- Sr11Zn4In9 [Cmmm]: r2SCAN resistivity times mean free path along worst axis 63.0 ×10⁻¹⁶ Ω m²
- tetragonal YZn₄ [I4/mmm]: r2SCAN resistivity times mean free path along worst axis 10.4 ×10⁻¹⁶ Ω m²
- rhombohedral GaMn₂Pd₄Sb [R3̄m]: r2SCAN resistivity times mean free path along worst axis 20.0 ×10⁻¹⁶ Ω m², spin polarisation of current 24 %
- orthorhombic As₄Ba₂Pd₅ [Fmmm]: r2SCAN resistivity times mean free path along worst axis 28.1 ×10⁻¹⁶ Ω m²
- CaCo(PO4)2 [C2/m]: r²SCAN+U resistivity times mean free path along worst axis 182 ×10⁻¹⁶ Ω m², spin polarisation of current 100 %
- Ba2PbOsO6 [P-1]: r2SCAN resistivity times mean free path along worst axis 100 ×10⁻¹⁶ Ω m², spin polarisation of current 100 %
- MnAu6 [P4/mmm]: r2SCAN resistivity times mean free path along worst axis 18.3 ×10⁻¹⁶ Ω m²
- monoclinic Ni₂Sc₂Zn₃ [C2/m]: r2SCAN resistivity times mean free path along worst axis 24.7 ×10⁻¹⁶ Ω m²
- monoclinic Pd₂Pt₈Zr [C2/m]: r2SCAN resistivity times mean free path along worst axis 14.0 ×10⁻¹⁶ Ω m²
- MgNi5Sb [P4/mmm]: r2SCAN resistivity times mean free path along worst axis 19.8 ×10⁻¹⁶ Ω m²
- monoclinic CaGa₆Sc₅ [C2/m]: r2SCAN resistivity times mean free path along worst axis 23.7 ×10⁻¹⁶ Ω m²
- Y2Pd9Sb [P4/mmm]: r2SCAN resistivity times mean free path along worst axis 49.9 ×10⁻¹⁶ Ω m²